First-principles data

* SnGaFe (space group F-43m): PBEsol (remark: not the ground state; doubtful) volume 17 Å³/atom
* Al3Ag3Mg (space group R-3): r²SCAN unscreened plasma energy of free electrons 5.51 eV, least unscreened plasma energy over polarisations 5.30 eV, lowest plasmon 11.48 eV, sunlight absorbed by an opaque piece 39 %, daylight through a 10 nm film 22 %, width of hyperbolic range 0.00 eV
* Al2CoFe (space group P2/m): r²SCAN energy of formation -0.4 eV/atom
* Co3Ni (space group P63/mmc): r²SCAN mean on site force constant (Co) 173 N/m, mean on site force constant (Ni) 173 N/m
* Ba2Pd2SeS3 (space group C2): rSCAN (remark: doubtful: it includes the strain energy of another functional's geometry) energy relative to the Pm order -1.823 meV/atom
* hcp Ho: vdW-DF2 elastic constant C33 84.0 GPa, elastic constant C44 25.1 GPa, elastic constant C66 25.5 GPa; vs measured: C33 79.6 GPa (hexagonal, single crystal, 298 K), C44 25.9 GPa (hexagonal, single crystal, 298 K)
* La2HTe2F (space group P-6m2): r²SCAN theoretical band gap 1.8 eV
* Al3In2AsP4 (space group R3m), (0001) biaxial strain, ε = -1.6%: r²SCAN theoretical smallest direct gap 1.582 eV
* Pd2Mg3La (space group C2/m): r²SCAN absorption of a small sphere in water (400 to 700 nm) 29 μm²/μm³, absorption of a small sphere in water (700 to 1350 nm) 4.0 μm²/μm³
* K3B6O10Br (space group R3m), at T = 600 K: r²SCAN cubic forces at classical thermal displacements percent of harmonic 17, four phonon percent of heat carrying phonons scattering 29, tunnelling percent of conductivity 40
* AlTlCl2F4 (space group C2/m): PBEsol volume 16 Å³/atom
* ZrPt2Se6 (space group C2/m), +2.4% biaxial strain in the (001) plane: evGW0@PBEsol theoretical smallest direct gap 1.239 eV
* Fe2BaO4 (space group Cmc21): r2SCAN+U, for one domain at 0 K size of the longitudinal piezoelectric coefficient d along c 8.6 pC/N
* AlGaNb2O8 (space group Cm), +1% uniaxial strain along [001], other dimensions held: HSE06 theoretical band gap 5.0 eV
* PdLa2CaO6 (space group P21/c): r²SCAN highest polar longitudinal frequency 647 cm-1
* ZnRh3La2Ge4 (space group P-4m2): r²SCAN states at the Fermi level 0.54 per eV per atom
* HfTiSn (space group P63/mmc): r²SCAN nearest neighbours (Ti–Sn) 2.79 Å, nearest neighbours (Hf–Hf) 2.92 Å
* Cd2TeSe (space group P-4m2): r2SCAN+rVV10 highest phonon frequency 191 cm-1, highest longitudinal phonon frequency at gamma 191 cm-1, mean phonon frequency 112 cm-1, Debye temperature of the mean phonon frequency 214 K, widest phonon gap 0 cm-1, zero point energy 20.8 meV/atom; vs measured: CdSe0.5Te0.5 (alloy, wurtzite, P63mc): zone-centre LO phonon 157 cm⁻¹ (single crystal, 300 K, CdTe-like mode, average of A1 and E1, far-infrared reflectivity)
* Ga4Pd2NiY (space group R-3m): r²SCAN states at the Fermi level per eV per atom of its element (Y 4d) 0.69, states at the Fermi level per eV per atom of its element (Ni 3d) 0.60, states at the Fermi level per eV per atom of its element (Pd 4d) 0.20, states at the Fermi level per eV per atom of its element (Ga 4s) 0.036, states at the Fermi level per eV per atom of its element (Ga 4p) 0.29
* CuBa2O2Cl (space group R-3m), v_Cu (q = 0), under copper-rich conditions: r²SCAN unrelaxed formation energy 2.68 eV, change of net moment 1 μB
* BaP3 (space group P21/c), electrons in the conduction band: HSE06 + spin-orbit coupling highest power factor over relaxation time (300 K) 26 ×10¹⁰ W/(m K² s), highest power factor over relaxation time (600 K) 47 ×10¹⁰ W/(m K² s), highest power factor over relaxation time (900 K) 57 ×10¹⁰ W/(m K² s)
* GaCoMn2 (space group P4mm): MACE-MPA-0 (machine-learned potential) shear modulus (Hill average) 75.82 GPa, Young's modulus (Hill average) 183.7 GPa, elastic constant C11 155.9 GPa, elastic constant C12 66.94 GPa, elastic constant C13 88.05 GPa, elastic constant C33 158.6 GPa
* AuPd3La2Sb4 (space group P-4m2): r²SCAN colour CIELAB (L*) 78, colour CIELAB (a*) -2, colour CIELAB (b*) 3, colour CIELAB (C*) 3
* TeSO5 (space group P-1): HSE06 theoretical least direct gap 5.01 eV
* SnNiPt2 (space group I4/mmm): r²SCAN theoretical band gap with spin-orbit coupling 0.00 eV
* Mo3KS3 (space group P63/m), electrons in the conduction band: r2SCAN + spin-orbit coupling (remark: The undoped crystal's own electrons and holes change the coefficient by 10 μV/K or more up to 10²⁰ per cm³ at 300 K, up to 10²⁰ at 600 K and up to 10²⁰ at 900 K, and the second set's often at heavier doping and lower temperature too. Those values hang on the overlap, and on giving electrons and holes the same relaxation time. r2SCAN can close a real gap. HSE06 gives these bands no gap) Seebeck coefficient at 300 K (doping 1e+18 per cm³) -1 μV/K, Seebeck coefficient at 300 K (doping 1e+19 per cm³) -5 μV/K, Seebeck coefficient at 300 K (doping 1e+21 per cm³) -14 μV/K
* Rh6FeNb (space group P4/mmm): r²SCAN plasma frequency 5.17 eV, rms Fermi velocity 4.80 ×10⁵ m/s, resistivity times mean free path 9.51 ×10⁻¹⁶ Ω m², lowest plasma frequency 4.88 eV, highest plasma frequency 5.31 eV, resistivity times mean free path along best axis 9.19 ×10⁻¹⁶ Ω m²
* SnIn2LaTe4 (space group P2/m): r2SCAN+rVV10 theoretical band gap 0.0 eV
* MgCdS2 (space group P3m1), -3% uniaxial strain along [1-100]: HSE06 theoretical band gap 2.8 eV
* Y5SnS5 (space group C2/m): r2SCAN+rVV10 states at the Fermi level per eV per atom of its element (Y 4d) 0.34, states at the Fermi level per eV per atom of its element (Sn 5s) 0.001, states at the Fermi level per eV per atom of its element (Sn 5p) 0.10, states at the Fermi level per eV per atom of its element (S 3p) 0.034
* Bi8Al15RuAs8 (space group C2): r2SCAN+rVV10 energy of formation -0.2 eV/atom
* W2MoS6 (space group P3m1): r2SCAN + spin-orbit coupling valence spin splitting 0.00 meV, conduction spin splitting 3 meV